First-principles data

r²SCAN predicts that Sr9Sn3O2 in P-3m1 has a V_zz(O) of 0.00 ×10²¹ V/m².
r²SCAN predicts that Sc12Ni6P in Im-3 has a V_zz(Sc) of -2.82 ×10²¹ V/m², a (V_xx − V_yy)/V_zz at the Sc site of 0.90, a magnitude of C_Q(Sc) of 15.0 MHz, a position of the highest-frequency peak in the scandium NQR spectrum of 2.93 MHz, a V_zz(Ni) of -8.97 ×10²¹ V/m² and a (V_xx − V_yy)/V_zz at the Ni site of 0.85.